First-principles data

According to r²SCAN, europium lutetium copper sulfide (EuLuCuS₃) in Cmcm has a VB1–VB2 splitting in the spin channel of the VBM of 0.00 eV and an energy separation between the spin-up and spin-down valence-band maxima of 1.31 eV.
According to r2SCAN+U, quadruple perovskite CaCu3Fe4O12 in Im-3 has a solar absorptance α_s (opaque) of 68 %, a visible transmittance T_vis at a film thickness of 10 nm of 55 % and an absorptive part ε_2 of the interband dielectric function averaged from 800 to 2500 nm of 10.
According to HSE06, barium niobium fluoride (BaNb₂F₁₁) in Ibam has a calculated E_g (one spin channel) of 7.10 eV.
According to r2SCAN+rVV10, strontium uranium selenide (Sr₂USe₄) in Pbam has a calculated smallest direct band-gap energy E_g,dir of 0.87 eV and a calculated band-gap energy (incl. SOC) of 0.50 eV.
According to HSE06, Al at a substitutional site paired with Se at a substitutional site (Al_Si–Se_Si) in Si (remark: shallow levels aren't counted) has a highest stable q of 1 e and a q_min (most negative stable charge) of 0 e.
According to HSE06, TaWSi₂As₂ in P4mm has a density of states N(E) averaged over approximately E_F ± 0.2 eV of 0.184 states/eV per atom.
At the r²SCAN level, HoAlO₃ perovskite shows a formation energy of -3.7 eV/atom.
According to HSE06, LaAlSiO in P63mc (at 2.5 GPa) has a calculated electronic band gap of 1.0 eV.
At the PET-OMat-S (machine-learned potential) level, Cd4Al2AsPN8 in Pm shows a Voigt–Reuss–Hill shear modulus of 67.42 GPa, an E_VRH of 174.9 GPa, a highest phonon frequency at q = 0 for the cell used in the calculation of 896.8 cm^-1, a formation energy referenced to the Pmn21 phases of Cd₂AlPN₄ and Cd₂AlAsN₄ of 4.748 meV per atom, a Poisson's ratio (Voigt–Reuss–Hill average) of 0.297 and a polycrystalline longitudinal sound velocity of 6.338 km s⁻¹.
At the r²SCAN level, intermetallic BaZn₄Sn₃ in P4/mmm shows a calculated band-gap energy (incl. SOC) of 0.00 eV.
At the r2SCAN+rVV10 level, a cubic ScPd₃(111)/trigonal Ge₂Sb₂Te₅(0001) junction (remark: this method failed a lab check: work of separation) shows a separation work of 1.47 J m⁻².
According to r²SCAN, intermetallic Ag₅Au₂ in C2/c has an Ag–Ag nearest-neighbor distance of 2.89 angstrom and a minimum Ag–Au interatomic distance of 2.89 angstrom.